Simulation summary

ZnSe (space group R3m), electrons by r2SCAN with spin–orbit coupling → Seebeck coefficient at 600 K and a carrier concentration of 1e+18 cm⁻³ -324 μV/K, Seebeck coefficient at 600 K and a carrier concentration of 1e+19 cm⁻³ -146 μV/K, Seebeck coefficient at 600 K and a carrier concentration of 1e+20 cm⁻³ -44 μV/K
ZnLa2Si3 (space group P-6m2) by r²SCAN → bulk modulus B 82 GPa
tetragonal PtS, +0.75% shear strain between [110] and [001] by r²SCAN (remark: without LO-TO splitting) → highest Γ-point phonon frequency 472 cm-1
Ga3Ca3SbSi2O14 (space group P321), hole carriers by r2SCAN with spin–orbit coupling (remark: The holes are so heavy that they may hop rather than move in bands, which the calculation assumes) → Seebeck coefficient at 900 K and a carrier concentration of 1e+18 cm⁻³ 879 μV/K, Seebeck coefficient at 900 K and a carrier concentration of 1e+19 cm⁻³ 681 μV/K, Seebeck coefficient at 900 K and a carrier concentration of 1e+20 cm⁻³ 482 μV/K, Seebeck coefficient at 900 K and a carrier concentration of 1e+21 cm⁻³ 283 μV/K
TiTl2Cl5F (space group I4mm) by r2SCAN+rVV10 → Cl 3p PDOS per atom integrated over occupied states 5.4, mean energy of the filled chlorine 3p states measured from the valence band edge -1.84 eV, F 2p PDOS per atom integrated over occupied states 5.5, mean energy of the filled fluorine 2p states measured from the valence band edge -4.09 eV
CuAuPt2 (space group P4/mmm) by HSE06 → bulk modulus B 197 GPa
NpHgRb2Cl6 (space group R3) by r2SCAN+U → mean energy of the filled neptunium 5f states measured from the valence band edge -1.34 eV, Cl 3p PDOS per atom integrated over occupied states 5.5, mean energy of the filled chlorine 3p states measured from the valence band edge -2.09 eV
TiCaLiF6 (space group Cc) by r2SCAN+U → energy above the convex hull 13 meV atom⁻¹, density ρ 3.05 g/cm3
In6Ni (space group P4/mmm) by r²SCAN (remark: elastically unstable) → density ρ 7.59 g/cm3
CuLa3O2S3 (space group Pnma) by r²SCAN → shear modulus G 45.3 GPa, Young's modulus E 116 GPa, Poisson's ratio 0.28, density ρ 5.81 g/cm3, bulk modulus (K) 89.8 GPa, elastic anisotropy index Aᵁ 0.29
Heusler GaTiCo2 by r²SCAN → minimum anti-site pair energy 1.89 eV
Mn2Ti (space group P6_3/mmc) by r²SCAN → Bader partial charge averaged over Ti sites 1.19 e, Bader partial charge averaged over Mn sites -0.59 e
CuPt3Sr4 (space group Pmm2) by r²SCAN → unscreened intraband plasma energy 3.21 eV, smallest principal Drude plasma energy ħω_p 2.50 eV, first (lowest) plasmon energy 6.73 eV, solar absorptance at zero transmittance 55 %, visible light transmission (VLT) through a 10 nm film 37 %, hyperbolic spectral bandwidth Δ(ħω) 0.00 eV
cubic copper(I) iodide (110)/cadmium tin phosphide (110) junction by HSE06 (remark: not checked against measurements) → valence band step from the substrate to the film 0.23 eV, conduction band step from the substrate to the film 1.57 eV
GaAlO3 (space group Pna21) by r²SCAN (remark: signs depend on the cell's orientation) → r23 (electronic contribution) -0.10 pm/V, r33 (electronic contribution) 0.24 pm/V, r42 (electronic contribution) -0.11 pm/V, r13 (electronic contribution) 0.03 pm/V, r51 (electronic contribution) 0.03 pm/V
AuF4 (space group Fdd2) by r²SCAN → hole effective mass along the b axis 5.8 m_0, effective mass of holes in the a direction 7.9 m_0, hole mass parallel to the c-axis 9.7 m_0